DFT results

Formula & Symmetry & Theory & Result \\
\hline
lanthanum ruthenium boride (LaRu3B2) & P6/mmm, hexagonal & LDA & unit-cell volume 78.10 Å³; number of atoms in the cell 6; volume per atom 13.02 Å³ \\
tantalum silver fluoride (Ta2AgF12) & P-1, triclinic & r2SCAN+D3(BJ) & conventional cell volume 215.1 Å³; number of formula units Z 1; volume per atom 14.34 Å³ \\
silver indium tin antimonide (Ag3In3SnSb) & Pm, monoclinic & r²SCAN & volume of the conventional unit cell 191.6 Å³; number of atoms in the cell 8; volume per atom 23.95 Å³ \\
intermetallic Cu2Rh2Al7 & C2/m, monoclinic & PBEsol & unit cell volume 309.6 Å³; number of formula units Z 2 \\
potassium lithium indium sulfide (KLiIn2S4) & I-42m, tetragonal & r2SCAN+rVV10 & conventional cell volume 425.0 Å³; number of atoms in the cell 16; volume per atom 26.56 Å³ \\
ReOsGaAl2Si & C2, monoclinic & HSEsol & unit cell volume 160.6 Å³; number of atoms in the cell 12; volume per atom 13.38 Å³ \\
CdMgAl2Ga2O8 & Imm2 & LDA & unit cell volume 287.1 Å³; number of formula units Z 2 \\
Ca3SO5 & Imm2, orthorhombic & MACE-MPA-0 (machine-learned potential) & volume of the conventional unit cell 270.5 Å³; number of atoms in the cell 18 \\
Ag6Cr2O9 & P-3m1 & r²SCAN & conventional cell volume 246.7 Å³; number of formula units Z 1 \\
intermetallic NiCu2 & I4/mmm, tetragonal & PW91 & unit cell volume (6 atoms) 68.74 Å³ \\
chalcopyrite magnesium germanium diarsenide & - & LDA & unit cell volume (Z = 4) 385.0 Å³ \\
manganese protactinium uranium nitride (MnPaU3N8) & I4mm, tetragonal & r²SCAN & conventional cell volume (26 atoms) 319.0 Å³; volume per atom 12.27 Å³ \\
hafnium tin sulfide (Hf3SnS8) & P2/m, monoclinic & PET-OMat-S+D3(BJ) (machine-learned potential) & cell volume 262.7 Å³; number of formula units Z 1 \\
MgCd3SeTe3 & Amm2, orthorhombic & PBEsol & unit cell volume (16 atoms) 514.5 Å³ \\
Au2CuSbSe4 & I-42m, tetragonal & HSE06 & conventional cell volume (Z = 2) 410.0 Å³ \\
MgZn2Se2Te & Cmc21 & PBEsol & unit cell volume 611.0 Å³; number of atoms in the cell 24 \\
rubidium indium tungsten oxide (RbInW2O8) & P2/c, monoclinic & r2SCAN+rVV10 & unit-cell volume 331.0 Å³; number of atoms in the cell 24 \\
sodium palladium oxide (Na2PdO2) & Immm, orthorhombic & PBE & conventional cell volume 134.4 Å³; number of formula units Z 2 \\
copper gallium germanide (Cu14GaGe) & Amm2, orthorhombic & r²SCAN & cell volume V 380.8 Å³; number of atoms in the cell 32 \\
La2GaBO6 & Fm-3m, cubic & LDA & volume of the unit cell 398.5 Å³; number of atoms in the cell 40 \\
Mg5Pb & R32 & LAK & unit cell volume (hexagonal axes) 426.6 Å³; number of atoms in the cell 18 \\
intermetallic Mg2AuAg & Fm-3m, cubic & EAM (force field) & unit cell volume 309.9 Å³; number of atoms in the cell 16; volume per atom 19.37 Å³ \\
potassium niobium sulfide (KNbS2) & P6_3/mmc, hexagonal & r²SCAN & unit-cell volume (Z = 2) 161.4 Å³; volume per atom 20.18 Å³ \\
radium zinc molybdenum oxide (Ra2ZnMoO6) & Fm-3m, cubic & r²SCAN & unit cell volume 557.6 Å³; number of formula units Z 4 \\
ordered Sc0.5In0.5N & P4/mmm, tetragonal & SevenNet-0 (machine-learned potential) & unit cell volume (4 atoms) 49.20 Å³ \\
Na4Nb3SbO12 & R-3, rhombohedral & r²SCAN & cell volume (hexagonal axes) 705.0 Å³; number of formula units Z 3 \\
Nb4GaGe & P4/mcc & r²SCAN & conventional cell volume 204.4 Å³; number of formula units Z 2 \\
Hf9Ge5Te7 & P3m1, trigonal & r2SCAN+rVV10 & volume of the unit cell (Z = 1) 513.0 Å³ \\
intermetallic Nb3Cu2 & I4/mmm, tetragonal & PBEsol & volume of the unit cell (Z = 2) 152.9 Å³ \\
Ti2AlSb & Pmmm & PBE & unit-cell volume 71.21 Å³; number of formula units Z 1 \\
Ge2SnS4 & C2/m & MS1 & cell volume V 319.2 Å³; number of atoms in the cell 14; volume per atom 22.80 Å³ \\
1T-platinum disulphide & P-3m1, trigonal & r2SCAN+D3(BJ) & unit cell volume (Z = 1) 55.50 Å³ \\